* ZrTiSe4 (P-1): GFN1-xTB (tight binding) unit cell volume 246.5 Å³, number of formula units Z 2
* Sr3Pt8Ge (R3m): DFT-r2SCAN unit cell volume (hexagonal axes) 710.3 Å³, number of formula units Z 3
* Mg3CuZn2 (Cmmm): DFT-r2SCAN volume of the unit cell 198.6 Å³, number of atoms in the cell 12
* L12 AuPd3 (Pm-3m): PET-OMat-S (machine-learned potential) cell volume V 63.70 Å³, number of formula units Z 1, volume per atom 15.92 Å³